Simulation summary

| compound | symmetry | functional | result |
|---|---|---|---|
| GaPSe₂S₂ | P1 | r2SCAN+rVV10 | stiffness coefficient c11 49.7 GPa; stiffness coefficient c12 3.2 GPa; stiffness coefficient c13 27.5 GPa; stiffness coefficient c22 48.8 GPa; stiffness coefficient c23 28.3 GPa; stiffness coefficient c33 48.6 GPa |
| C6H7BrO4 | P21 | r2SCAN+rVV10 | stiffness coefficient c46 1.5 GPa |